At the PBEsol level, the Si_{Al} defect in Ti₇Al (Fm-3m) (1 in 4) shows a density of states within about 0.4 eV of the Fermi level of 1.434 states/eV per atom. At the r2SCAN level, Mn2IrCo3Ga2 (P-4m2) shows a density of states within about 0.4 eV of the Fermi level of 0.737 states/eV per atom, a spin polarisation near the Fermi level of 7.19 % and a largest spin moment on one atom of 3.180 μB. At the AM05 level, the Pd_{Co} defect in La₆IrCo (R-3) (1 in 4) shows a density of states within about 0.4 eV of the Fermi level of 1.212 states/eV per atom. At the r2SCAN level, AgCu₂O₄ (Imma) shows a density of states within about 0.4 eV of the Fermi level of 0.432 states/eV per atom. At the PBEsol level, a neutral Sr interstitial in Sr2YRh4Sb3 (P-4m2) (30-atom cell) (remark: doubtful: the average over energy may be far from the value at the Fermi level itself, and can even change the other way) shows a density of states within about 0.4 eV of the Fermi level of 0.579 states/eV per atom. According to HSE06, the Ge_{Al} defect (next to 6 Al, 3 Co, 4 Ir and 1 Rh) in Ir₂RhCoAl₄ (R-3m) (1 in 16) has a density of states within about 0.4 eV of the Fermi level of 0.238 states/eV per atom, a spin polarisation near the Fermi level of 46.74 % and a largest spin moment on one atom of 1.578 μB. At the r2SCAN level, the Ag_{Au} defect in AuAl (Pnma) (25% Ag) (remark: doubtful: the cells may differ in a second way, such as a distortion that only some of them made, so their differences needn't come from the stated change) shows a density of states within about 0.4 eV of the Fermi level of 0.210 states/eV per atom. According to rev-vdW-DF2, BaAgSn (C2) has a density of states within about 0.4 eV of the Fermi level of 0.388 states/eV per atom. According to mBEEF, ScAuIn₅ (P4/mmm) has a density of states within about 0.4 eV of the Fermi level of 0.413 states/eV per atom. According to HISS, Ta₃Mo₅ (I4mm) has a density of states within about 0.4 eV of the Fermi level of 0.427 states/eV per atom. According to r2SCAN+rVV10, the Pt_{Ir} defect in Ca₂IrInN (P4/mmm) (1 in 6) has a density of states within about 0.4 eV of the Fermi level of 0.437 states/eV per atom. According to mBEEF, MnAl (Pm-3m) has a density of states within about 0.4 eV of the Fermi level of 0.608 states/eV per atom, a spin polarisation near the Fermi level of -21.36 % and a largest spin moment on one atom of 2.948 μB. In experiments on MnAl (τ, P4/mmm), the ordered moment is 1.94 μB (for Mn). According to r2SCAN, Cu₅Hg₂Al (Fmmm) has a density of states within about 0.4 eV of the Fermi level of 0.236 states/eV per atom. At the HSE06 level, Sr5Pd2In (Fmmm) shows a density of states within about 0.4 eV of the Fermi level of 0.433 states/eV per atom. At the AM05 level, a neutral Mo-on-Co antisite in TaMoRh3Co3 (P-6m2) (24-atom cell) shows a density of states within about 0.4 eV of the Fermi level of 0.983 states/eV per atom, a spin polarisation near the Fermi level of -5.05 %, a net spin moment of the cell of 3.246 μB and a largest spin moment on one atom of 0.496 μB. At the SCAN level, TaNb₃BC₃ (Cm) shows a density of states within about 0.4 eV of the Fermi level of 0.322 states/eV per atom. According to r2SCAN+rVV10, Mg₂Ni₃B (R-3m) has a density of states within about 0.4 eV of the Fermi level of 0.442 states/eV per atom. According to HSE06, MoWCoNi₂Si₄ (P1) has a density of states within about 0.4 eV of the Fermi level of 0.331 states/eV per atom. At the r2SCAN+SOC level, the neutral V_{Cu} defect (site 2 of 5) in LaCu₁₀In (Pmmm) (24-atom cell) shows a density of states within about 0.4 eV of the Fermi level of 0.394 states/eV per atom. At the r2SCAN level, Ni8Al2P (Immm) shows a density of states within about 0.4 eV of the Fermi level of 0.690 states/eV per atom. At the PBEsol level, WMo₁₄Al (P4/mmm) shows a density of states within about 0.4 eV of the Fermi level of 0.577 states/eV per atom. At the MS-PBEl level, NbPd₂Al (P6₃/mmc) shows a density of states within about 0.4 eV of the Fermi level of 0.573 states/eV per atom. According to rev-vdW-DF2, Bi3Se4 (R-3m) has a density of states within about 0.4 eV of the Fermi level of 0.405 states/eV per atom. According to HSE12s+SOC, Ca₂PdPtAu₂Al₄ (Amm2) has a density of states within about 0.4 eV of the Fermi level of 0.409 states/eV per atom and an energy of mixing from CaPtAuAl2 and CaPdAuAl2 in the I4mm structure of -1.541 meV/atom.